Computed values

[r2SCAN+U] F6 Mn1 Sr1 in R-3m: electron mass (in the ab plane) = 5.2 m_e, electron mass (along c) = 2.4 m_e
[r2SCAN+U] Sr3CoNbO7 in Cm: mean electron mass = 0.47 electron masses
[r2SCAN+rVV10] Mg1 Na1 Sb1 Se3 in P21/m, Mössbauer hyperfine parameters of 121Sb: isomer shift against InSb (Sb) = -8.12 mm/s, quadrupole coupling (Sb) = -0.70 mm/s, field gradient Vzz (Sb) = 1.60 ×10²¹ V/m², field gradient's asymmetry (Sb) = 0.54
[r²SCAN] Ca3GaN3 in R3m: electron density of states mass = 0.30 m_e, effective density of conduction states at 300 K = 4.2e+18 per cm³, distance to the next conduction band = 2.34 eV, hole mass = 4.6 m_e, hole density of states mass = 11 m_e, effective density of valence states at 300 K = 9.1e+20 per cm³
[r²SCAN] Ba6 Ca1 Mg4 Sr5 in C2/m, (010)-plane biaxial strain: +1% (remark: doubtful): energy relative to the unstrained cell = 0.776 meV/atom
[r²SCAN] N1 Nb3 Si1 in Cmcm: states at the Fermi level per eV per atom of its element (Nb 4d) = 0.51, states at the Fermi level per eV per atom of its element (Si 3p) = 0.085, states at the Fermi level per eV per atom of its element (N 2p) = 0.11
[r2SCAN+rVV10] C2H9ClFeN3O3S in P-1: distance to the next valence band = 0.20 eV
[r²SCAN] HoZn3 in Pnma: mean Bader basin volume (Ho) = 16.9 Å³, mean Bader basin volume (Zn) = 18.0 Å³
[r²SCAN] La2Pt2Cu in C2/m: resistivity times mean free path along worst axis = 30.6 ×10⁻¹⁶ Ω m²
[r²SCAN] Ge4 Rh2 Sc3 in C2/m (remark: metallic, and in good metals electrons carry most of the heat): bulk over shear modulus = 2.12, longitudinal sound speed = 5.37 km/s, transverse sound speed = 2.89 km/s, mean sound speed = 3.23 km/s, Debye temperature = 370 K, minimum lattice thermal conductivity = 0.92 W/(m K)
[r²SCAN] Cd1 Hg1 Te4 Zn2 in I-4: lowest optical phonon at the zone centre (negative if imaginary) = 33.49 cm⁻¹
[r²SCAN] La4YSc in Cmmm: plasma frequency = 3.23 eV, rms Fermi velocity = 3.53 ×10⁵ m/s, lowest plasma frequency = 2.58 eV, highest plasma frequency = 3.52 eV
[r²SCAN] F1 N1 S1 Sr1 Zr1 in Amm2: density = 4.37 g/cm³, energy above competing phases = 45 meV/atom, cohesive energy = 5.93 eV/atom
[r2SCAN+rVV10 with HSE06 band edges] Cmcm La3TaO7(110) on Fm-3m Li2Te(111): valence offset (film less substrate) = -1.63 eV, conduction offset (film less substrate) = 0.38 eV
[r2SCAN+rVV10] Fm-3m Al(110) on Pnma LaFeO3(100) (remark: this method failed a lab check: work of separation): work of separation = 1.89 J/m²
[r²SCAN] Au1 Co2 Ti1 in P4/mmm: resistivity times mean free path along worst axis = 22.5 ×10⁻¹⁶ Ω m², spin polarisation of current = -31 %
[r2SCAN shifted to the HSE06 gap + SOC] Bi1 Cd1 I1 in P21/m: computed onset above band gap = 0.07 eV, onset of direct absorption at 10 per μm = 1.29 eV, direct absorption at 589 nm = 22 per μm, efficiency of an ideal solar cell 0.5 μm thick by direct absorption = 24.5 %
[r2SCAN+U] In1 Ni2 O6 Sb1 in R3: computed band gap = 2.02 eV
[r2SCAN+rVV10] NiAs-type MgTe in P63/mmc: energy above hull = 23 meV/atom, cohesive energy = 3.17 eV/atom, density = 4.85 g/cm³, formation energy with spin-orbit coupling = -0.997 eV/atom [measured: MgTe (phase not stated): cohesive energy 571 kJ/mol (heats of formation); MgTe (wurtzite (B4), P63mc): formation enthalpy -208 kJ/mol, or -1.08 eV/atom (298 K); MgTe (wurtzite, P63mc): density 3.85 g/cm³]
[LDA] Mg1 N4 Zr3 in I4/mmm: density of states within about 0.4 eV of the Fermi level = 0.220 states/eV per atom
[r²SCAN] C2 N1 Ti3 in Immm: energy of formation = -1.34 eV per atom
[r2SCAN+rVV10] Ba2 Bi5 Ni1 in I4mm: volume = 33.8 Å³ per atom
[GGA-PBEsol] Mo1 Ta1 W2 in Immm: energy of formation = -0.12 eV per atom
[PBEsol on HSE06 bands + SOC] Zn3S2Se in R3m, +1.5% biaxial strain in the (0001) plane: electron mobility at 300 K (mean over directions) = 445.6 cm²/(V s), electron mobility at 300 K (in the strained plane, on average) = 445.5 cm²/(V s), electron mobility at 300 K (normal to the strained plane) = 445.8 cm²/(V s), hole mobility at 300 K (mean over directions) = 44.77 cm²/(V s), hole mobility at 300 K (in the strained plane, on average) = 63.77 cm²/(V s), hole mobility at 300 K (normal to the strained plane) = 6.752 cm²/(V s)